We ran DFT-r2SCAN on K$_{4}$SnAs$_{2}$F$_{14}$ in P$\bar{1}$ and found that its arsenic 4s occupation number per atom is 1.6, its occupied As 4s band center relative to the valence band maximum is -6.24 eV, its arsenic 4p occupation number per atom is 1.3, its occupied As 4p band center relative to the valence band maximum is -3.87 eV, its fluorine 2p occupation number per atom is 5.6 and its occupied F 2p band center relative to the valence band maximum is -2.77 eV.

We ran DFT-r2SCAN on HfNi14Si in P4/mmm (remark: the magnetic order is undecided) and found that its site magnetic moment (max.) is 0.94 μB, its saturation magnetisation μ_0M_s is 0.45 T, its spin polarization ratio at the Fermi energy (absolute value) is 72 % and its min(E$_{non}$-FM) − E$_{FM}$ is 0.0 meV per magnetic atom.

When PdCuBiO in P4/nmm is calculated with MACE-MPA-0 (machine-learned potential), the mean atomic volume is 19.7 Å³ per atom.

We ran r2SCAN + spin-orbit coupling on Mn$_{2}$Co$_{4}$Sn$_{2}$C in I4/mmm and found that its m$_{L}$(Co) with spins along the c direction is 0.030 μB, its orbital moment of Co for a-axis magnetisation is 0.047 μB and its orbital moment of C for a-axis magnetisation is 0.002 μB.

When Tb3Co11B4 in P6/mmm is calculated with DFT-r2SCAN, the energy above hull (E$_{hull}$) is 41 meV atom⁻¹, the ρ is 9.14 g cm⁻³ and the total moment (4f moments not included) is 10.32 μB per formula unit.

When AlIrF$_{6}$ in R$\bar{3}$ is calculated with DFT-HSE06, the calculated VBM–CBM gap is 4.56 eV.

We ran r2SCAN+rVV10 on CdAlAsSe in R3m and found that its mean atomic volume is 25.1 Å³ per atom.

When Hf$_{4}$Zr$_{2}$InBi$_{2}$ in Amm2 is calculated with DFT-HSE06, the calculated VBM–CBM gap is 0.00 eV.